## Pbam PbZrO3(001) (distorted by relaxation)/Fm-3m Al(100) interface
r2SCAN+rVV10 results
remark: carriers leaked into the film; it rests on a soft mode; an idealized interface; this method failed its lab check
inverse interface capacitance with relaxed ions: 0.1 m²/F
added equivalent oxide thickness with relaxed ions: 0.0 Å

## R-3c Ga2O3(0001) on graphene
r2SCAN+rVV10 results
remark: an idealized interface; this method failed its lab check
inverse interface capacitance with relaxed ions: 1.3 m²/F
added equivalent oxide thickness with relaxed ions: 0.5 Å